DFT results

According to HSE06, Ba2Co3Sb2O2 (I4/mmm) (remark: doubtful; another spin order may be lower) has a net magnetic moment of 2.38 μB per formula unit. At the HSEsol level, VAu3 (I4/mmm, no. 139) (remark: not the ground state) shows a net magnetic moment of 2.67 μB per formula unit. According to PBEsol, Co5NiCu10 (Amm2) (remark: another spin order may be lower) has a net magnetic moment of 8.13 μB per formula unit. At the PBEsol level, Cr2Au5Si (Pbam) (remark: not the ground state) shows a net magnetic moment of 7.21 μB per formula unit. According to r²SCAN, Lu2Ta3ReRu8OsSn5 (Pmm2) has a net magnetic moment of 0.00 μB per formula unit. According to rev-vdW-DF2, VSn2S2Se4 (P3m1) (remark: another spin order may be lower) has a net magnetic moment of 1.09 μB per formula unit. According to r2SCAN+rVV10, CdSnSeBr2 (Cmcm, no. 63) has a net magnetic moment of 0.00 μB per formula unit. At the r²SCAN level, Cs2TlAgF6 (R-3m, no. 166) shows a net magnetic moment of 0.00 μB per formula unit. At the r²SCAN level, SrCdHf2O6 (R-3, no. 148) shows a net magnetic moment of 0.00 μB per formula unit. At the r²SCAN level, MgNiS4 (P21/c, no. 14) shows a net magnetic moment of 0.00 μB per formula unit. According to r2SCAN+rVV10, NaSc4Se5 (R-3m, no. 166) has a net magnetic moment of 0.00 μB per formula unit. At the PBE level, La2Cu2Ag (P4/mbm, no. 127) shows a net magnetic moment of 0.00 μB per formula unit. According to HSEsol, V2Al (I4/mcm, no. 140) (remark: another spin order may be lower) has a net magnetic moment of 1.07 μB per formula unit. According to r2SCANh, TlAg47S24 (P2/m) has a net magnetic moment of 0.00 μB per formula unit. At the PBEsol level, NdLa (R-3m, no. 166) (remark: another spin order may be lower) shows a net magnetic moment of 4.07 μB per formula unit. At the r2SCAN+U level, Li2CrO3 (C2/m, no. 12) shows a net magnetic moment of 0.00 μB per formula unit. According to r²SCAN, MgTiF6 (Imma, no. 74) has a net magnetic moment of 0.00 μB per formula unit. At the PBE level, PbCl4 (P-6m2, no. 187) shows a net magnetic moment of 0.00 μB per formula unit. According to r²SCAN, pyrochlore Dy2Pd2O7 (remark: 4f moments left out) has a net magnetic moment of 0.00 μB per formula unit. At the r²SCAN level, Ag37Bi2 (C2/m, no. 12) shows a net magnetic moment of 0.00 μB per formula unit. At the PBEsol level, PrZn2N2 (P-3m1) (remark: 4f moments left out) shows a net magnetic moment of 0.00 μB per formula unit. At the r2SCAN+rVV10 level, LiMn2O3(OH)3 (Cm, no. 8) shows a net magnetic moment of 0.00 μB per formula unit. According to r²SCAN, Ba4LuPt3O12 (C2/m) has a net magnetic moment of 0.97 μB per formula unit. According to PBEsol, CaLaAlSi (Amm2, no. 38) has a net magnetic moment of 0.00 μB per formula unit.